First-principles data

| Formula | Space group | Method | Result |
|---|---|---|---|
| Y₄S₃ | #12 | r2SCAN | mean Bader atomic volume of yttrium 20.5 Å3; mean Bader atomic volume of sulfur 27.1 Å3 |
| Ba₂Zn | #139 | r²SCAN+rVV10 | mean Bader atomic volume of barium 41.7 Å3; mean Bader atomic volume of zinc 43.8 Å3 |
| SrMnRhP₂ | #119 | r2SCAN | mean Bader atomic volume of strontium 18.6 Å3; mean Bader atomic volume of manganese 11.4 Å3; mean Bader atomic volume of rhodium 18.2 Å3; mean Bader atomic volume of phosphorus 22.1 Å3 |
| Rb₂ZrAs₂S₆ | #147 | r²SCAN+rVV10 | mean Bader atomic volume of rubidium 27.5 Å3; mean Bader atomic volume of zirconium 12.7 Å3; mean Bader atomic volume of arsenic 19.9 Å3; mean Bader atomic volume of sulfur 31.0 Å3 |
| KAgMnBr5 | C2/c | r²SCAN+U+rVV10 | mean Bader atomic volume of potassium 22.3 Å3; mean Bader atomic volume of silver 18.2 Å3; mean Bader atomic volume of manganese 15.0 Å3; mean Bader atomic volume of bromine 38.4 Å3 |
| RbNa₂Tl₃Cl₆ | #12 | r²SCAN+rVV10 | mean Bader atomic volume of rubidium 26.7 Å3; mean Bader atomic volume of sodium 9.7 Å3; mean Bader atomic volume of thallium 32.1 Å3; mean Bader atomic volume of chlorine 34.1 Å3 |
| BaFeC | #129 | r²SCAN+rVV10 | mean Bader atomic volume of barium 37.2 Å3; mean Bader atomic volume of iron 9.8 Å3; mean Bader atomic volume of carbon 14.1 Å3 |
| BaAg₂Bi₂ | #129 | r²SCAN+rVV10 | mean Bader atomic volume of barium 29.1 Å3; mean Bader atomic volume of silver 24.0 Å3; mean Bader atomic volume of bismuth 33.4 Å3 |
| La₂CuAl₂ | #12 | r2SCAN | mean Bader atomic volume of lanthanum 25.4 Å3; mean Bader atomic volume of copper 22.9 Å3; mean Bader atomic volume of aluminum 22.7 Å3 |
| Ta₃CrAl₂C₂ | #156 | r2SCAN | mean Bader atomic volume of tantalum 15.0 Å3; mean Bader atomic volume of chromium 10.9 Å3; mean Bader atomic volume of aluminum 16.7 Å3; mean Bader atomic volume of carbon 10.7 Å3 |
| Ca₂MgGe₂O₇ | #113 | r2SCAN | mean Bader atomic volume of calcium 12.8 Å3; mean Bader atomic volume of magnesium 4.8 Å3; mean Bader atomic volume of germanium 8.3 Å3; mean Bader atomic volume of oxygen 16.7 Å3 |
| RhPt₂Ag | #123 | r2SCAN | mean Bader atomic volume of rhodium 13.4 Å3; mean Bader atomic volume of platinum 16.8 Å3; mean Bader atomic volume of silver 14.7 Å3 |
| Cu₂HfTeSeS | #12 | r2SCAN | mean Bader atomic volume of copper 14.2 Å3; mean Bader atomic volume of hafnium 13.7 Å3; mean Bader atomic volume of tellurium 32.4 Å3; mean Bader atomic volume of selenium 32.3 Å3; mean Bader atomic volume of sulfur 28.3 Å3 |
| Na₄Sn₃F₁₀ | #15 | r2SCAN | mean Bader atomic volume of sodium 8.1 Å3; mean Bader atomic volume of tin 29.7 Å3; mean Bader atomic volume of fluorine 16.1 Å3 |
| AgPdPt₂O₆ | #65 | r2SCAN | mean Bader atomic volume of silver 14.8 Å3; mean Bader atomic volume of palladium 15.6 Å3; mean Bader atomic volume of platinum 12.8 Å3; mean Bader atomic volume of oxygen 10.1 Å3 |
| BaSe3 | Pc | r²SCAN+rVV10 | mean Bader atomic volume of barium 27.6 Å3; mean Bader atomic volume of selenium 32.9 Å3 |
| Sn3Te2Se | Immm | r²SCAN+rVV10 | mean Bader atomic volume of tin 25.2 Å3; mean Bader atomic volume of tellurium 36.9 Å3; mean Bader atomic volume of selenium 31.2 Å3 |
| Hf₃Co₂NiGa₃ | #189 | r2SCAN | mean Bader atomic volume of hafnium 13.6 Å3; mean Bader atomic volume of cobalt 16.5 Å3; mean Bader atomic volume of nickel 14.5 Å3; mean Bader atomic volume of gallium 15.7 Å3 |
| Ta₃Ru₄Ga | #123 | r2SCAN | mean Bader atomic volume of tantalum 13.1 Å3; mean Bader atomic volume of ruthenium 17.4 Å3; mean Bader atomic volume of gallium 11.8 Å3 |
| Zr₈Pd₃In | #123 | r2SCAN | mean Bader atomic volume of zirconium 18.3 Å3; mean Bader atomic volume of palladium 23.6 Å3; mean Bader atomic volume of indium 27.1 Å3 |
| ZrCuZn₅ | #123 | r2SCAN | mean Bader atomic volume of zirconium 14.8 Å3; mean Bader atomic volume of copper 14.4 Å3; mean Bader atomic volume of zinc 16.2 Å3 |
| Mg₆Cu₆Zn | #191 | r2SCAN | mean Bader atomic volume of magnesium 6.9 Å3; mean Bader atomic volume of copper 23.1 Å3; mean Bader atomic volume of zinc 24.4 Å3 |
| Cu₂Au₃Zn₄ | #12 | r2SCAN | mean Bader atomic volume of copper 12.2 Å3; mean Bader atomic volume of gold 19.5 Å3; mean Bader atomic volume of zinc 12.0 Å3 |
| MgAg₄Ga₂ | #139 | r2SCAN | mean Bader atomic volume of magnesium 7.7 Å3; mean Bader atomic volume of silver 21.4 Å3; mean Bader atomic volume of gallium 15.6 Å3 |